## KMo2SbSe in P-6m2
r2SCAN+rVV10 results
density: 4.93 g/cm³
energy above competing phases: 85 meV/atom
cohesive energy: 4.15 eV/atom

## Co2PdTe4 in Fd-3m
DFT-r2SCAN results
density: 7.85 g/cm³
energy above competing phases: -3 meV/atom
cohesive energy: 3.45 eV/atom
states at Fermi level: 0.34 per eV per atom

## BiAsTeSe2 in R3m
optB86b-vdW results
density: 6.85 g/cm³
energy above competing phases: 5 meV/atom

## BaZnClF3 in Cmc21
DFT-r2SCAN results
density: 4.79 g/cm³
energy above competing phases: 43 meV/atom
cohesive energy: 4.32 eV/atom

## Sr3ZrO5 in P-1
DFT-r2SCAN results
density: 4.98 g/cm³
energy above competing phases: 47 meV/atom
cohesive energy: 6.08 eV/atom

## ZnNiO2 in R-3m
r2SCAN+U results
density: 6.86 g/cm³
energy above competing phases: 61 meV/atom

## Ag2PbO2 in C2/c
DFT-r2SCAN results
density: 8.53 g/cm³
energy above competing phases: -15 meV/atom
cohesive energy: 3.47 eV/atom

## CaPtF6 in R-3
r2SCAN+rVV10 results
density: 5.21 g/cm³
energy above competing phases: -84 meV/atom
cohesive energy: 4.31 eV/atom
experiment: density = 4.86 g/cm³ (LiSbF6 type, powder)

## amorphous Fe0.74B0.08P0.18
DFT-r2SCAN results
remark: a learned potential made the glass
density: 7.03 g/cm³

## CdI2-type ZrTe2
r2SCAN+D4 results
density: 6.08 g/cm³
energy above competing phases: -78 meV/atom
states at Fermi level: 0.17 per eV per atom
experiment: density = 6.38 g/cm³

## C5H11IN2OS in P-1
r2SCAN+rVV10 results
density: 1.99 g/cm³

## Y2CuAg in P4/mmm
DFT-r2SCAN results
density: 6.51 g/cm³
energy above competing phases: 12 meV/atom
cohesive energy: 4.02 eV/atom
states at Fermi level: 0.55 per eV per atom

## HfPtO4 in I41md
DFT-HSE06 results
density: 10.41 g/cm³
mean distance to the nearest neighbour: 2.004 Å
lattice constant a: 6.652 Å
lattice constant c: 6.309 Å
mean distance from the Hf site to its 6 nearest neighbours: 2.057 Å

## ZrTiRu2N4 in Pmmm
DFT-r2SCAN results
density: 7.991 g/cm³
mean distance to the nearest neighbour: 2.146 Å
lattice constant a: 3.056 Å
lattice constant b: 4.352 Å
lattice constant c: 6.206 Å
mean distance from the Ru site to its 6 nearest neighbours: 2.178 Å

## SrNi4Si in P21/m
DFT-r2SCAN results
density: 6.21 g/cm³
energy above competing phases: 53 meV/atom
cohesive energy: 4.46 eV/atom
states at Fermi level: 0.64 per eV per atom

## CuMoS2 in P-1
r2SCAN+rVV10 results
density: 5.92 g/cm³
energy above competing phases: 96 meV/atom
cohesive energy: 4.72 eV/atom

## C15 Laves phase GdRu2
DFT-r2SCAN results
density: 11 g/cm³

## Y4ZrRh6Ge6 in Im-3m
DFT-r2SCAN results
density: 8.11 g/cm³
cohesive energy: 5.57 eV/atom
states at Fermi level: 0.337 per eV per atom

## amorphous Mg0.5Si0.5O1.5
r2SCAN+rVV10 results
remark: a learned potential made the glass
density: 2.738 g/cm³
Young's modulus: 90.130 GPa
mean coordination of the cations: 4.400
mean bond length: 1.846 Å
formation energy: -2.981 eV/atom

## Sc3AlO6 in R3
DFT-r2SCAN results
density: 3.97 g/cm³
energy above competing phases: 69 meV/atom
cohesive energy: 6.92 eV/atom

## Ti2NiBe3 in R-3m
DFT-r2SCAN results
density: 4.43 g/cm³
energy above competing phases: 14 meV/atom
cohesive energy: 4.54 eV/atom
states at Fermi level: 0.82 per eV per atom

## PbCu7W8O32 in C2
r2SCAN+U results
density: 8.10 g/cm³
energy above competing phases: 56 meV/atom

## Zr2TiNbSi4 in Pm
DFT-r2SCAN results
density: 5.530 g/cm³
mean distance to the nearest neighbour: 2.542 Å
lattice constant a: 5.179 Å
lattice constant b: 3.729 Å
lattice constant c: 6.774 Å
β of the conventional cell: 91.33 °

## Ti3VC4 in Pm-3m
DFT-r2SCAN results
density: 5.123 g/cm³
mean distance to the nearest neighbour: 2.142 Å
lattice constant a: 4.284 Å
mean distance from Ti to its 6 nearest neighbours: 2.142 Å
mean distance from V to its 6 nearest neighbours: 2.142 Å